Calculated properties

| crystal | symmetry | system | functional | result |
|---|---|---|---|---|
| Sc₃AsTe | #11 | (100)-oriented surface, Sc termination above Te | DFT-r2SCAN | workfunction 2.69 eV |
| AuPbAs | #198 | - | DFT-HSE06 | compression modulus 70 GPa |